Computed values

formula	symmetry	functional	remark	result
Bi3Se4	C2/m	r2SCAN+rVV10	metallic, and in good metals electrons carry most of the heat	Pugh ratio (K/G) 4.45; compressional wave velocity 2.72 km s⁻¹; v_t 1.13 km s⁻¹; Debye velocity 1.28 km s⁻¹; Debye temperature 121 K; minimum lattice thermal conductivity κ_min 0.28 W m⁻¹ K⁻¹
AlPdCaSi	R3m	GGA-PBEsol	-	heat of formation -0.6 eV per atom
aragonite-type AmBO3	-	r2SCAN meta-GGA	-	volume 12 Å^3/atom
1T-NbS2	P-3m1	r2SCAN+D4	-	energy per unit area required to peel a layer from the bulk 19.7 meV/Å^2; E_exf (no vdW term) 6.1 meV/Å^2